{"formula": "La3Rh2In3", "sg": "C2/m", "xc": "r²SCAN", "EFG Vzz (Rh) [×10²¹ V/m²]": 22.0, "EFG asymmetry parameter η at the Rh site": 0.32}
{"formula": "K4SnTe2Se2", "sg": "Pnma", "xc": "r2SCAN+rVV10", "EFG Vzz (Sn) [×10²¹ V/m²]": -6.93, "EFG asymmetry parameter η at the Sn site": 0.59, "EFG Vzz (Se) [×10²¹ V/m²]": 35.2, "EFG asymmetry parameter η at the Se site": 0.10}
{"formula": "Au₈GeSn₂", "sg": "#12", "xc": "r²SCAN", "EFG Vzz (Sn) [×10²¹ V/m²]": -3.84, "EFG asymmetry parameter η at the Sn site": 0.15, "EFG Vzz (Ge) [×10²¹ V/m²]": 11.2, "EFG asymmetry parameter η at the Ge site": 0.74, "magnitude of e²qQ/h at the Ge site [MHz]": 53.1, "highest NQR transition frequency for Ge [MHz]": 8.44}
{"formula": "EuY₃", "sg": "#44", "xc": "r²SCAN", "EFG Vzz (Eu) [×10²¹ V/m²]": 4.13, "EFG asymmetry parameter η at the Eu site": 0.96, "magnitude of e²qQ/h at the Eu site [MHz]": 90.2, "highest NQR transition frequency for Eu [MHz]": 24.0}